Calculated properties

- tetragonal lanthanum palladium oxide (LaPd2O4) (I4_1/a, No. 88): r2SCAN calculated density 7.60 g/cm3, ΔE vs. competing phases -33 meV/atom, cohesive energy 5.12 eV/atom, density of states at the Fermi level 0.54 per eV per atom
- monoclinic lithium titanium oxide (Li2Ti3O6) (C2, No. 5): r2SCAN calculated density 4.05 g/cm3, cohesive energy 6.11 eV/atom, density of states at the Fermi level 0.212 per eV per atom
- tetragonal cesium nickel oxide (CsNiO2) (I-42d, No. 122): r2SCAN+U calculated density 5.27 g/cm3
- monoclinic LiGaAs2O7 (C2, No. 5): r2SCAN calculated density 4.52 g/cm3, ΔE vs. competing phases -3 meV/atom, cohesive energy 4.41 eV/atom; vs measured: LiGaAs2O7 (monoclinic): density 4.543 g/cm³ (X-ray density from lattice parameters)
- NdNi2SnSb (P4/nmm): r2SCAN calculated density 8.53 g/cm3, ΔE vs. competing phases 11 meV/atom, density of states at the Fermi level 0.43 per eV per atom
- hexagonal CsMnF3 (P63/mmc): r2SCAN+rVV10 calculated density 4.92 g/cm3, ΔE vs. competing phases -18 meV/atom, cohesive energy 4.41 eV/atom
- triclinic potassium gadolinium oxide (K7GdO5) (P1, No. 1): r2SCAN calculated density 3.03 g/cm3, ΔE vs. competing phases 32 meV/atom, cohesive energy 3.53 eV/atom
- tetragonal Ba2TiSi2O8 (P4bm, No. 100): PBEsol calculated density 4.47 g/cm3; vs measured: density 4.45 g/cm³ (fresnoite, single crystal, synthetic)